Sc2AlN3 in Immm, at 4 GPa / PBEsol / lattice constant a: 3.042 Å / lattice constant b: 4.384 Å / lattice constant c: 9.096 Å / density: 4.350 g/cm³ / mean distance to the nearest neighbour: 2.114 Å / shortest distance from N to its first shell of neighbours: 2.081 Å
F-43m SiC(110) on P42/nmc HfO2(100) / r2SCAN+rVV10 / work of separation: 2.33 J/m² / shortest distance across: 1.66 Å / interface dipole: 2.64 eV
AuBO2 in Cc, on the lattice of AgBO2 / HSE06 / theoretical band gap: 1.70 eV
HfNb/a-ZrO₂ gate stack / r2SCAN (remark: a learned potential made the glass; this method failed a lab check: effective work function on HfO₂) / effective work function: 3.79 eV
Zn₃RhSr₂ in Pmm2, #25 / r2SCAN / states at the Fermi level per eV per atom of its element (Sr 4d): 0.44 / states at the Fermi level per eV per atom of its element (Rh 4d): 0.37 / states at the Fermi level per eV per atom of its element (Zn 3d): 0.008
NbBa₂O₄ in I4/mmm, #139 / r2SCAN / shear modulus: 54.7 GPa / Young's modulus: 143 GPa / Poisson ratio: 0.31 / density: 6.36 g/cm³ / hydrostatic bulk modulus: 122 GPa / universal anisotropy index: 0.33
Ga₄CdBaO₈ in Imm2, #44 / r2SCAN / volume: 13.7 Å³ per atom
LuPrO₃ perovskite / r2SCAN / bulk over shear modulus: 2.08 / longitudinal sound speed: 5.56 km/s / transverse sound speed: 3.01 km/s / mean sound speed: 3.36 km/s / Debye temperature: 411 K / minimum lattice thermal conductivity: 1.1 W/(m K)
RbLaMgBr6 in P-31c / HSE06 / theoretical least direct gap: 5.48 eV / theoretical band gap with spin-orbit coupling: 5.34 eV / theoretical least direct gap with spin-orbit coupling: 5.34 eV
TiMg in P4/nmm, #129 / r2SCAN / absorption of a small sphere in water (400 to 700 nm): 11 μm²/μm³ / absorption of a small sphere in water (700 to 1350 nm): 3.5 μm²/μm³
AsTeF in P63mc / SOGGA / static dielectric constant: 111.7
C₆H₆KNaO₇ in P-1, #2 / r2SCAN+rVV10 / electron mass (at 15° from b): 6.5 m_e / electron mass (at 11° from the normal to the bc plane): 18 m_e / electron mass (at 12° from the normal to the ab plane): 35 m_e
GaAlAg₂S₄ in C2/m, #12 / r2SCAN / lattice constant a: 6.156 Å / lattice constant b: 3.556 Å / lattice constant c: 14.60 Å / density: 4.580 g/cm³ / mean distance to the nearest neighbour: 2.371 Å / mean distance from Al to its 6 nearest neighbours: 2.416 Å
PbLiCl₃ in R3c, #161 / r2SCAN+rVV10 / volume: 23.7 Å³ per atom
CuAg₂AsO₄ in P1, #1 / r2SCAN / bulk over shear modulus: 3.75 / longitudinal sound speed: 4.03 km/s / transverse sound speed: 1.79 km/s / mean sound speed: 2.02 km/s / Debye temperature: 252 K / minimum lattice thermal conductivity: 0.75 W/(m K)
C₁₂H₁₃Cl₃O in P2₁, #4 / r2SCAN+rVV10 shifted to the HSE06 gap / refractive index at long wavelengths: 1.73 / electronic permittivity: 2.98 / refractive index at 589 nm: 1.76 / birefringence at long wavelengths: 0.156 / birefringence at 589 nm: 0.187 / Abbe number: 27
SnAgAu₂ in Pm, #6 / HSE06 / density of states within about 0.2 eV of the Fermi level: 0.278 states/eV per atom / mean Fermi velocity: 10.44 10⁵ m/s
Te3Se4 in C2/m / HSE06 with spin–orbit coupling / undoped carriers of each sign (300 K): 1e+21 per cm³ / undoped carriers of each sign (600 K): 1e+21 per cm³ / undoped carriers of each sign (900 K): 1.1e+21 per cm³
Ru₃HfSc₂ in P4/mmm, #123 / r2SCAN / wavelength (dip in reflectance): 700 nm / reflectance (dip in reflectance): 39 %
bismuth orthoborate in R3m, #160 / r2SCAN / electrons per atom (filled shells, O 2p): 5.0 / band centre from the valence band top (filled shells, O 2p): -2.97 eV
trigonal Ho₂O₂Se (01-11) deposited on M'-type gadolinium tantalate (001) / r2SCAN+rVV10 / work of separation: 1.34 J/m² / shortest distance across: 2.09 Å / interface dipole: -0.334 eV
In₄Cu₂Fe in I4/mmm, #139 / r2SCAN (remark: not the ground state) / formation energy: 0.10 eV per atom
Nb₄SiC₂ in Cmcm, #63 / r2SCAN / theoretical band gap: 0.00 eV
In₄Pd₄Ba in I4/m, #87 / r2SCAN / plasma frequency: 4.53 eV / rms Fermi velocity: 7.14 ×10⁵ m/s / resistivity times mean free path: 18.9 ×10⁻¹⁶ Ω m² / lowest plasma frequency: 3.75 eV / highest plasma frequency: 5.77 eV / resistivity times mean free path along best axis: 12.3 ×10⁻¹⁶ Ω m²